Simulation summary

* Pt3CuAl intermetallic (Cmcm, #63): DFT-r2SCAN volume-normalized absorption cross section of a small nanosphere in water (400–700 nm) 19 μm²/μm³, volume-normalized absorption cross section of a small nanosphere in water (700–1350 nm) 4.6 μm²/μm³